First-principles data

the Co-Ni-Al compound Co4NiAl5 (P4/mmm, tetragonal) was studied in r²SCAN, where its unit cell volume equals 114.7 Å³ and its number of atoms in the cell equals 10.

lead calcium zirconium oxide (PbCaZr2O6) (P4/mmm, tetragonal) was studied in MACE-MPA-0 (machine-learned potential), where its unit cell volume (Z = 1) equals 146.4 Å³ and its volume per atom equals 14.64 Å³.

InAl2P2As (I-4m2, tetragonal) was studied in GGA-PBEsol, where its unit cell volume equals 273.3 Å³, its number of atoms in the cell equals 12 and its volume per atom equals 22.77 Å³.

Within revPBE, Pt (Fm-3m) is found to have a unit cell volume (4 atoms) of 63.20 Å³.

Within r2SCAN+rVV10, Y3SbSe6 (P2_1/m, monoclinic) is found to have a unit cell volume of 579.6 Å³, a number of formula units Z of 2 and a volume per atom of 28.98 Å³.

Within MACE-MPA-0 (machine-learned potential), the Mo-Ga compound MoGa (Pm-3m, cubic) is found to have a unit cell volume of 30.67 Å³ and a number of formula units Z of 1.

orthorhombic Cu2CdGeS4 was studied in r²SCAN, where its unit cell volume (16 atoms) equals 317.8 Å³.

the Hf-Zr-Mo-Pd compound HfZrMoPd (P4mm, tetragonal) was studied in r²SCAN, where its unit cell volume equals 73.16 Å³ and its number of formula units Z equals 1.

Within r²SCAN, rubidium gadolinium thulium oxide (Rb2GdTmO4) (P-3m1, trigonal) is found to have a unit cell volume (8 atoms) of 135.9 Å³.

ordered TaSn0.5Si1.5C3 (P1, triclinic) was studied in HSE, where its unit cell volume equals 152.9 Å³ and its number of atoms in the cell equals 12.

ordered In0.5Ga0.5S (I4/mcm, tetragonal) was studied in DFT-LDA, where its unit cell volume (16 atoms) equals 344.8 Å³.

BaY2Mg2C3 (P4/mmm) was studied in r²SCAN, where its unit cell volume (Z = 2) equals 334.4 Å³.

Within r2SCAN+rVV10, cobalt molybdenum telluride (CoMoTe4) (R3m, rhombohedral) is found to have a unit cell volume (hexagonal axes, Z = 3) of 437.2 Å³ and a volume per atom of 24.29 Å³.

Within MACE-MPA-0+D3(BJ) (machine-learned potential), In2SiGeO7 (P21) is found to have a unit cell volume of 277.7 Å³, a number of atoms in the cell of 22 and a volume per atom of 12.62 Å³.

the Mn-Au-Ga compound MnAu2Ga (Fm-3m, cubic) was studied in HSEsol, where its unit cell volume equals 259.4 Å³ and its number of formula units Z equals 4.

the Ti-Ru-Au compound Ti4RuAu (P4/mmm, tetragonal) was studied in MS-PBEl, where its unit cell volume (6 atoms) equals 96.94 Å³.

Within r2SCAN+rVV10, Ge2Ta2O7 (Cmc2_1, orthorhombic) is found to have a unit cell volume of 571.1 Å³ and a number of atoms in the cell of 44.

Within r²SCAN, the In-Sc-Cu compound InScCu4 (F-43m, cubic) is found to have a unit cell volume of 345.1 Å³, a number of formula units Z of 4 and a volume per atom of 14.38 Å³.

strontium scandium iridium oxide (SrSc2IrO6) (P2_1/c, monoclinic) was studied in r²SCAN, where its unit cell volume equals 1011 Å³, its number of atoms in the cell equals 80 and its volume per atom equals 12.64 Å³.

thallium niobium oxide (TlNbO4) (C2/c, monoclinic) was studied in r²SCAN, where its unit cell volume equals 298.3 Å³ and its number of formula units Z equals 4.

the Zr-Sn-Pb compound Zr6SnPb (Pm-3, cubic) was studied in GGA-PBEsol, where its unit cell volume (Z = 1) equals 173.7 Å³ and its volume per atom equals 21.71 Å³.

Ba2OS (P3m1, trigonal) was studied in PET-OMAD-S (machine-learned potential), where its unit cell volume (Z = 1) equals 132.1 Å³.

barium zirconium chloride (BaZrCl6) (R-3, rhombohedral) was studied in GGA-PBEsol, where its unit cell volume (hexagonal axes) equals 721.7 Å³ and its number of atoms in the cell equals 24.

Within r²SCAN, calcium magnesium nitride (CaMg5N4) (R3m, rhombohedral) is found to have a unit cell volume (hexagonal axes, Z = 3) of 387.9 Å³ and a volume per atom of 12.93 Å³.

C3H7NS (P212121) was studied in r2SCAN+rVV10, where its unit cell volume equals 459.4 Å³, its number of atoms in the cell equals 48 and its volume per atom equals 9.570 Å³.

Sc4AsSe3 (I4/mmm, tetragonal) was studied in GGA-PBEsol, where its unit cell volume (16 atoms) equals 315.1 Å³.

Within MACE-MPA-0 (machine-learned potential), HfTiMoN3 (I4mm) is found to have a unit cell volume (12 atoms) of 128.6 Å³.

Within r²SCAN, Y2Ti2Si3 (P21/c) is found to have a unit cell volume (28 atoms) of 536.8 Å³.

Within MACE-MPA-0 (machine-learned potential), AlAsO4 (I-4, tetragonal) is found to have a unit cell volume (12 atoms) of 211.2 Å³ and a volume per atom of 17.60 Å³.

Within GGA-PBEsol, cubic spinel Mn3O4 (Fd-3m, cubic) is found to have a unit cell volume (Z = 8) of 586.8 Å³.

the Al-Ti-Mo compound AlTi4Mo5 (P4/mmm, tetragonal) was studied in r²SCAN, where its unit cell volume equals 157.0 Å³ and its number of atoms in the cell equals 10.

Ba2Sr3Pd (Immm) was studied in r²SCAN, where its unit cell volume equals 612.9 Å³ and its number of atoms in the cell equals 12.